DFT results

I41/amd TiO2(101) on P-3m1 SrMg2N2(0001) by r2SCAN+rVV10 → work of separation (WoS) 1.30 J/m^2, minimum distance across the interface d_min 1.74 Å, interface dipole potential step ΔV 1.45 eV